Calculated properties

Within r2SCAN meta-GGA, monoclinic Ag₇ZrF₁₅ in Cm, no. 8 is found to have a volume of the conventional unit cell of 653.2 Å³ and a number of formula units Z of 2. Li6BaAu in R-3m was studied in r2SCAN meta-GGA, where its volume of the conventional unit cell (hexagonal axes) equals 577.0 Å³, its number of atoms in the cell equals 24 and its volume per atom equals 24.04 Å³. cubic HoTm₆S₈ in Fm3̄m, no. 225 was studied in r2SCAN meta-GGA, where its volume of the conventional unit cell (60 atoms) equals 1262 Å³ and its volume per atom equals 21.04 Å³. ScSi2VO8 in I-4m2 was studied in RPBE, where its volume of the conventional unit cell equals 250.6 Å³ and its number of formula units Z equals 2.